crystal; space group; method; main component Vzz of the EFG tensor at Ba [×10²¹ V/m²]; Ba quadrupolar asymmetry parameter ηQ; absolute value of the nuclear quadrupole coupling constant of barium [MHz]; highest nuclear quadrupole resonance frequency of barium [MHz]
BaPtIn6; P4/mmm; r²SCAN; 5.12; 0.00; 29.2; 14.6